{"formula": "a-O66.67Hf33.33", "case": "substitutional Tl impurity at the Hf site (Tl_Hf), mean value for the sites sampled", "xc": "HSE06", "remark": "this method failed its lab check; a learned potential made the glass", "effective Hubbard correlation energy U of the defect in the -2 charge state [eV]": -1.07}
{"formula": "a-O75W25", "case": "substitutional Co impurity at the W site (Co_W), mean value for the sites sampled", "xc": "HSE06", "remark": "this method failed its lab check; a learned potential made the glass; only 2 of 6 sites gave a value", "effective Hubbard correlation energy U of the defect in the -3 charge state [eV]": 0.66}
{"formula": "a-O66.67Hf16.67Si16.67", "case": "substitutional As impurity at the Si site (As_Si), mean value for the sites sampled", "xc": "HSE06", "remark": "this method failed its lab check; a learned potential made the glass", "effective Hubbard correlation energy U of the defect in the 0 charge state [eV]": -1.75}
{"formula": "a-O57.14Al28.57Mg14.29", "case": "O vacancy (V_O), mean value for the sites sampled", "xc": "HSE06", "remark": "this method failed its lab check; a learned potential made the glass", "effective Hubbard correlation energy U of the defect in the +1 charge state [eV]": -0.61, "effective Hubbard correlation energy U of the defect in the 0 charge state [eV]": 2.07, "effective Hubbard correlation energy U of the defect in the -1 charge state [eV]": -0.24}
{"formula": "amorphous GeO2", "case": "Re on Ge's site, mean over sites", "xc": "HSE06", "remark": "this method failed its lab check; a learned potential made the glass", "effective Hubbard correlation energy U of the defect in the +1 charge state [eV]": 1.56, "effective Hubbard correlation energy U of the defect in the 0 charge state [eV]": 0.66}
{"formula": "amorphous Ta2O5", "case": "V on Ta's site, mean over sites", "xc": "HSE06", "remark": "this method failed its lab check; a learned potential made the glass", "effective Hubbard correlation energy U of the defect in the -1 charge state [eV]": 0.81, "effective Hubbard correlation energy U of the defect in the -2 charge state [eV]": 1.50}
{"formula": "a-Al50N50", "case": "substitutional Cl impurity at the N site (Cl_N), mean value for the sites sampled", "xc": "HSE06", "remark": "this method failed its lab check in oxides; a learned potential made the glass; only 1 of 6 sites gave a value", "effective Hubbard correlation energy U of the defect in the +1 charge state [eV]": -0.49}
{"formula": "a-O66.67Si33.33", "case": "Zn in an interstitial position (Zn_i), mean value for the sites sampled", "xc": "HSE06", "remark": "this method failed its lab check; a learned potential made the glass; HSE06 spreads holes too much in silica", "effective Hubbard correlation energy U of the defect in the +1 charge state [eV]": 0.56}